r²SCAN+rVV10 shifted to the HSE06 gap gives AlBr5Na2 (Cmcm, No. 63) a refractive index at long wavelengths of 1.76, an electronic permittivity of 3.09, a refractive index at 589 nm of 1.80, a birefringence at long wavelengths of 0.020, a birefringence at 589 nm of 0.023 and a Abbe number of 29. r²SCAN+rVV10 shifted to the HSE06 gap gives C9H8N2O (P-1) a refractive index at long wavelengths of 1.89, an electronic permittivity of 3.57, a refractive index at 589 nm of 1.99, a birefringence at long wavelengths of 0.675, a birefringence at 589 nm of 0.842 and a Abbe number of 9.8. r²SCAN+rVV10 shifted to the HSE06 gap gives C7H18N2 (Cmc21, No. 36) a refractive index at long wavelengths of 1.60, an electronic permittivity of 2.54, a refractive index at 589 nm of 1.61, a birefringence at long wavelengths of 0.012, a birefringence at 589 nm of 0.013 and a Abbe number of 65. r²SCAN shifted to the HSE06 gap gives BLi3O3 (P21/c, No. 14) a refractive index at long wavelengths of 1.57, an electronic permittivity of 2.48, a refractive index at 589 nm of 1.59, a birefringence at long wavelengths of 0.059, a birefringence at 589 nm of 0.061 and a Abbe number of 72. r²SCAN+U shifted to the HSE06 gap gives CsRb2MnO4 (I-42m) a refractive index at long wavelengths of 1.74, an electronic permittivity of 3.04, a refractive index at 589 nm of 1.78, a birefringence at long wavelengths of 0.011, a birefringence at 589 nm of 0.014 and a Abbe number of 25. r²SCAN shifted to the HSE06 gap predicts that Y2GeWO8 (I-4) has a refractive index at long wavelengths of 2.02, an electronic permittivity of 4.09, a refractive index at 589 nm of 2.06, a birefringence at long wavelengths of 0.077, a birefringence at 589 nm of 0.085 and a Abbe number of 37. r²SCAN+rVV10 shifted to the HSE06 gap gives GaI3 (P21/c, No. 14) a refractive index at long wavelengths of 2.13, an electronic permittivity of 4.55, a refractive index at 589 nm of 2.25, a birefringence at long wavelengths of 0.027, a birefringence at 589 nm of 0.033 and a Abbe number of 12. r²SCAN shifted to the HSE06 gap gives LiO6SbTe (P-31c, No. 163) a refractive index at long wavelengths of 1.83, an electronic permittivity of 3.35, a refractive index at 589 nm of 1.86, a birefringence at long wavelengths of 0.087, a birefringence at 589 nm of 0.090 and a Abbe number of 43. r²SCAN shifted to the HSE06 gap predicts that CeF2O2Tl2 (I4/mmm, No. 139) has a refractive index at long wavelengths of 2.03, an electronic permittivity of 4.13, a refractive index at 589 nm of 2.10, a birefringence at long wavelengths of 0.141, a birefringence at 589 nm of 0.164 and a Abbe number of 21. r²SCAN shifted to the HSE06 gap predicts that BaSrLaBiO6 (Pc) has a refractive index at long wavelengths of 2.00, an electronic permittivity of 4.01, a refractive index at 589 nm of 2.06, a birefringence at long wavelengths of 0.038, a birefringence at 589 nm of 0.042 and a Abbe number of 25. r²SCAN+rVV10 shifted to the HSE06 gap gives C13H8F2O (C2/c, No. 15) a refractive index at long wavelengths of 1.79, an electronic permittivity of 3.19, a refractive index at 589 nm of 1.84, a birefringence at long wavelengths of 0.411, a birefringence at 589 nm of 0.473 and a Abbe number of 19. r²SCAN shifted to the HSE06 gap + spin-orbit coupling gives Ca6Te8Th (Fm-3m, No. 225) a refractive index at long wavelengths of 2.51, an electronic permittivity of 6.29, a refractive index at 589 nm of 2.79, an onset of direct absorption at 1 per μm of 2.46 eV, a computed onset above band gap of 0.62 eV and an onset of direct absorption at 10 per μm of 2.82 eV. r²SCAN+U shifted to the HSE06 gap gives CoNa2O3 (C2/m, No. 12) a refractive index at long wavelengths of 2.32, an electronic permittivity of 5.36, a refractive index at 589 nm of 2.53, a birefringence at long wavelengths of 0.324, a birefringence at 589 nm of 0.427 and a Abbe number of 7.0. In the lab, KH2PO4 (I-42d) shows a refractive index of 1.51 (at 546.1 nm), an electronic permittivity of 2.16 (single crystal, at 500 nm, along c, square of index near 500 nm, not long-wavelength limit) and a size of the birefringence of 0.0418 (at 532 nm). r²SCAN shifted to the HSE06 gap predicts that KH2PO4 (P2/c) has a refractive index at long wavelengths of 1.49, an electronic permittivity of 2.22, a refractive index at 589 nm of 1.50, a birefringence at long wavelengths of 0.059, a birefringence at 589 nm of 0.061 and a Abbe number of 85. r²SCAN shifted to the HSE06 gap predicts that CaVO2(PO4) (P21/c) has a refractive index at long wavelengths of 1.95, an electronic permittivity of 3.81, a refractive index at 589 nm of 2.01, a birefringence at long wavelengths of 0.137, a birefringence at 589 nm of 0.153 and a Abbe number of 22. r²SCAN shifted to the HSE06 gap predicts that RbK2ZrF7 (Cm) has a refractive index at long wavelengths of 1.43, an electronic permittivity of 2.04, a refractive index at 589 nm of 1.43, a birefringence at long wavelengths of 0.002, a birefringence at 589 nm of 0.002 and a Abbe number of 87. r²SCAN+U shifted to the HSE06 gap predicts that NiNb2O6 (P42/mnm) has a refractive index at long wavelengths of 2.35, an electronic permittivity of 5.52, a refractive index at 589 nm of 2.45, a birefringence at long wavelengths of 0.090, a birefringence at 589 nm of 0.088 and a Abbe number of 17. r²SCAN+rVV10 shifted to the HSE06 gap predicts that Ba5S6Sr (C2/m, No. 12) has a refractive index at long wavelengths of 2.10, an electronic permittivity of 4.40, a refractive index at 589 nm of 2.19, a birefringence at long wavelengths of 0.001, a birefringence at 589 nm of 0.001 and a Abbe number of 15. r²SCAN shifted to the HSE06 gap gives O4RhV (Pnc2, No. 30) a refractive index at long wavelengths of 3.28, an electronic permittivity of 10.7, a refractive index at 589 nm of 4.04, a birefringence at long wavelengths of 0.480, a birefringence at 589 nm of 1.041 and an onset of direct absorption at 1 per μm of 1.74 eV. r²SCAN shifted to the HSE06 gap + spin-orbit coupling gives Ba2Li2O40P12Pb7 (P-1, No. 2) a refractive index at long wavelengths of 1.80, an electronic permittivity of 3.24, a refractive index at 589 nm of 1.83, a birefringence at long wavelengths of 0.015, a birefringence at 589 nm of 0.017 and a Abbe number of 38. r²SCAN shifted to the HSE06 gap predicts that CsH6IrRb2 (Fm-3m, No. 225) has a refractive index at long wavelengths of 1.85, an electronic permittivity of 3.42, a refractive index at 589 nm of 1.90, a Abbe number of 25, an onset of direct absorption at 1 per μm of 4.83 eV and a computed onset above band gap of 0.22 eV. r²SCAN+rVV10 shifted to the HSE06 gap predicts that Br3Fr2O2Rb5 (I4/mmm, No. 139) has a refractive index at long wavelengths of 1.70, an electronic permittivity of 2.89, a refractive index at 589 nm of 1.76, a birefringence at long wavelengths of 0.095, a birefringence at 589 nm of 0.181 and an onset of direct absorption at 1 per μm of 1.94 eV. r²SCAN+U shifted to the HSE06 gap gives Cl6Mn2Na (C2/m, No. 12) a refractive index at long wavelengths of 2.69, an electronic permittivity of 7.22, a refractive index at 589 nm of 2.04, a birefringence at long wavelengths of 1.789, a birefringence at 589 nm of 0.572 and an onset of direct absorption at 1 per μm of 0.63 eV. r²SCAN shifted to the HSE06 gap gives F15OSn6Ta (Cc, No. 9) a refractive index at long wavelengths of 1.74, an electronic permittivity of 3.03, a refractive index at 589 nm of 1.78, a birefringence at long wavelengths of 0.076, a birefringence at 589 nm of 0.088 and a Abbe number of 26. r²SCAN+rVV10 shifted to the HSE06 gap predicts that PaRb2S6Sc2 (C2/m, No. 12) has a refractive index at long wavelengths of 2.22, an electronic permittivity of 4.93, a refractive index at 589 nm of 2.08, a birefringence at long wavelengths of 0.250, a birefringence at 589 nm of 0.033 and an onset of direct absorption at 1 per μm of 1.66 eV. r²SCAN+U shifted to the HSE06 gap predicts that MnNbO6Sr2 (I4/m, No. 87) has a refractive index at long wavelengths of 2.17, an electronic permittivity of 4.72, a refractive index at 589 nm of 2.31, a birefringence at long wavelengths of 0.014, a birefringence at 589 nm of 0.112 and an onset of direct absorption at 1 per μm of 2.37 eV. r²SCAN shifted to the HSE06 gap predicts that Er2S3 (P21/m, No. 11) has a refractive index at long wavelengths of 2.50, an electronic permittivity of 6.26, a refractive index at 589 nm of 2.66, a birefringence at long wavelengths of 0.028, a birefringence at 589 nm of 0.037 and an onset of direct absorption at 1 per μm of 2.57 eV. r²SCAN+rVV10 shifted to the HSE06 gap gives C10H6Cl6N2Zn (P-4b2, No. 117) a refractive index at long wavelengths of 1.84, an electronic permittivity of 3.38, a refractive index at 589 nm of 1.88, a birefringence at long wavelengths of 0.246, a birefringence at 589 nm of 0.275 and a Abbe number of 26. r²SCAN+U shifted to the HSE06 gap predicts that F4FeGe (Pmn21, No. 31) has a refractive index at long wavelengths of 1.65, an electronic permittivity of 2.72, a refractive index at 589 nm of 1.68, a birefringence at long wavelengths of 0.022, a birefringence at 589 nm of 0.019 and a Abbe number of 32. r²SCAN shifted to the HSE06 gap gives Ag2F6Th (Immm, No. 71) a refractive index at long wavelengths of 1.60, an electronic permittivity of 2.57, a refractive index at 589 nm of 1.62, a birefringence at long wavelengths of 0.019, a birefringence at 589 nm of 0.020 and a Abbe number of 66. r²SCAN shifted to the HSE06 gap + spin-orbit coupling predicts that CaI3Tl (Cmcm, No. 63) has a refractive index at long wavelengths of 2.16, an electronic permittivity of 4.66, a refractive index at 589 nm of 2.27, a birefringence at long wavelengths of 0.029, a birefringence at 589 nm of 0.035 and a Abbe number of 15. r²SCAN+U+rVV10 shifted to the HSE06 gap predicts that I4NaTi (P2/m, No. 10) has a refractive index at long wavelengths of 2.16, an electronic permittivity of 4.66, a refractive index at 589 nm of 2.34, a birefringence at long wavelengths of 0.174, a birefringence at 589 nm of 0.287 and an onset of direct absorption at 1 per μm of 2.58 eV.